[r²SCAN+rVV10] Cd2Mn2SeTe3 (P3m1) (remark: not the ground state): net magnetic moment μ = 1.25 μ_B/atom